DFT results

Calculations on GeSi9C2 [Pmm2] (+2.4% uniaxial strain along [100]) with DFT (r2SCAN) yield a distance from C to its farthest first-shell neighbor of 2.089 Å and an average lateral strain of -0.552 %. Calculations on ZnSiN2 [R-3m] (+1% uniaxial strain along [11-20], other dimensions held) with DSH yield a computed minimum direct energy gap of 4.583 eV. With DFT (r2SCAN), we obtain for Mg2InSbN4 [Pmn21] a NLO coefficient d_powder of 2.56 pm/V, a largest nonlinear optical coefficient d with fundamental and second harmonic polarised in the same direction of 3.62 pm/V and a Miller's delta of 0.029 pm/V. Calculations on Cu₂PtSr₂ [Immm] with DFT (r2SCAN) yield an ε1 at 633 nm of -2.0 and an ε″(633 nm) of 8.9. With r²SCAN+U, we obtain for Ba8CoNb6O24 [P-3m1] a Co-site Vzz of 9.69 ×10²¹ V/m², a (Vxx − Vyy)/Vzz at the Co site of 0.11, a Co quadrupolar coupling constant CQ (absolute value) of 98.4 MHz and a highest zero-field quadrupole resonance frequency of the Co nuclei of 21.1 MHz. With r²SCAN+U, we obtain for IrMnAsO₆ [P-31c] an As quadrupolar coupling constant CQ (absolute value) of 19.6 MHz, a highest zero-field quadrupole resonance frequency of the As nuclei of 9.78 MHz, an O-site Vzz of -10.4 ×10²¹ V/m², a (Vxx − Vyy)/Vzz at the O site of 0.45, an O quadrupolar coupling constant CQ (absolute value) of 6.45 MHz and a highest zero-field quadrupole resonance frequency of the O nuclei of 1.87 MHz. Calculations on Sr2Mn(OH)6 [P21/c] with r²SCAN+U yield an average vibrational frequency of the strontium atoms of 128 cm^-1, an average vibrational frequency of the manganese atoms of 189 cm^-1, an average vibrational frequency of the oxygen atoms of 338 cm^-1 and an average vibrational frequency of the hydrogen atoms of 1647 cm^-1. With DFT (r2SCAN), we obtain for Mg2Zn [Pnma] a L* of 94, an a* value of 0.00, a CIE b* of 0.00 and a CIE 1976 a,b chroma of 0.00. With r²SCAN+rVV10, we obtain for MgKAs [P4/nmm] a me* (DOS) of 0.18 m₀, an electron effective density of states (Nc) at 300 K of 1.9e+18 per cm³, an energy distance from the lowest conduction band to the next of 0.52 eV, a hole mass of 0.81 m₀, a hole density-of-states effective mass of 3.1 m₀ and a VB effective density of states at 300 K of 1.3e+20 per cm³. With hybrid DFT (HSE06), we obtain for CdNi₂Sc₃ [P4/mmm] a lowest ω_opt(Γ) (< 0 if imaginary) of 78.56 cm^-1. With HSE06+D3, we obtain for C₂INO [P-1] a lowest ω_opt(Γ) (< 0 if imaginary) of 27.92 cm^-1. Calculations on Pd(S) (site 8 of 8) in AsS₂ [P2₁] (1-in-16 replacement) with r²SCAN+rVV10 yield an a of 7.246 Å, a lattice parameter b of 9.849 Å, a unit cell dimension c of 7.800 Å, a mean shortest interatomic distance from the doping site of 2.317 Å and a volume change per atom of -1.623 %.